PBEsol predicts that Zr2RuSi2 (Immm) has a cell volume V of 164.1 Å³ and a number of atoms in the cell of 10.
r2SCAN predicts that rock-salt RbI (Fm-3m) has a cell volume V (Z = 4) of 405.3 Å³.
r2SCAN predicts that ScAl3N4 (Pm) has a cell volume V of 90.56 Å³ and a number of atoms in the cell of 8.
PBE predicts that Sr2HfZrO6 (Fm-3m) has a cell volume V (40 atoms) of 576.5 Å³.
LDA gives rutile GeO2 a cell volume V (6 atoms) of 54.46 Å³ and a volume per atom of 9.077 Å³.
r2SCAN gives LaN (Imm2) a cell volume V of 75.16 Å³, a number of atoms in the cell of 4 and a volume per atom of 18.79 Å³.
r²SCAN+rVV10 gives C11H21NO4 (P21) a cell volume V (74 atoms) of 569.8 Å³ and a volume per atom of 7.700 Å³.
r2SCAN gives ScCoNi (Imma) a cell volume V (Z = 4) of 162.1 Å³.
HSE06 predicts that Sr2PdCuP2 (P-6m2) has a cell volume V of 129.0 Å³ and a number of atoms in the cell of 6.
PBE gives C2Si (P3m1) a cell volume V of 108.0 Å³, a number of formula units Z of 4 and a volume per atom of 8.997 Å³.
r²SCAN+rVV10 predicts that La4NiSe3 (P2/c) has a cell volume V (Z = 2) of 445.1 Å³.
r2SCAN gives YCu2Zn5 (Immm) a cell volume V of 253.3 Å³ and a number of formula units Z of 2.
r2SCAN predicts that Ni2Zn3Si (Fd-3m) has a cell volume V of 1188 Å³ and a number of atoms in the cell of 96.
LDA predicts that NbSnReWS8 (Pmm2) has a cell volume V of 221.0 Å³, a number of atoms in the cell of 12 and a volume per atom of 18.42 Å³.
HSE06 gives Ag2InGaTe4 (I-42m) a cell volume V of 519.4 Å³, a number of formula units Z of 2 and a volume per atom of 32.46 Å³.
r²SCAN+rVV10 predicts that NaTlGa2Cl8 (R-3) has a cell volume V (hexagonal axes) of 936.4 Å³ and a number of atoms in the cell of 36.
r²SCAN+rVV10 predicts that NaAlSe2 (Fdd2) has a cell volume V of 798.1 Å³ and a number of atoms in the cell of 32.
rVV10 gives GeC2N2S2 (P-1) a cell volume V (14 atoms) of 266.2 Å³.
r²SCAN+rVV10 gives Ag2Nb2S5 (Pmc21) a cell volume V (Z = 4) of 667.8 Å³ and a volume per atom of 18.55 Å³.
HSE06 gives CdGaON (Pca21) a cell volume V of 214.7 Å³ and a number of formula units Z of 4.
r2SCAN gives MnGeO3 (Pnma) a cell volume V of 192.8 Å³ and a number of formula units Z of 4.
PET-OMAD-S (machine-learned potential) gives SnSi3CGe3 (Cm) a cell volume V of 308.9 Å³ and a number of atoms in the cell of 16.
PBEsol gives TaW3Cu2 (Cmmm) a cell volume V of 176.5 Å³, a number of atoms in the cell of 12 and a volume per atom of 14.71 Å³.
LDA gives PbGe (Imm2) a cell volume V of 464.9 Å³, a number of formula units Z of 8 and a volume per atom of 29.06 Å³.
r2SCAN gives Nb4Sn4BiSb3 (I4mm) a cell volume V (Z = 2) of 533.1 Å³.
PET-MAD-S 1.6 (machine-learned potential) gives NbTa3 (P4/mmm) a cell volume V of 72.79 Å³ and a number of formula units Z of 1.
HSEsol gives Ga3AsSb2 (Pmm2) a cell volume V (12 atoms) of 312.6 Å³.
HISS gives Au2In (Cmc21) (remark: doubtful: it relaxed to a cell whose proportions differ from the given one's by over 8%) a cell volume V of 235.3 Å³ and a number of formula units Z of 4.
r2SCAN gives Sc2Fe3Ir (R-3m) a cell volume V (hexagonal axes, 18 atoms) of 275.2 Å³ and a volume per atom of 15.29 Å³.
r2SCAN predicts that Be2PO3N (P21/m) has a cell volume V (14 atoms) of 122.8 Å³.
PBEsol gives RbGaTe2 (P63/mmc) a cell volume V (8 atoms) of 252.5 Å³ and a volume per atom of 31.56 Å³.
PET-OMat-S (machine-learned potential) predicts that Mg5S3Se2 (R3m) has a cell volume V (hexagonal axes, 30 atoms) of 737.8 Å³.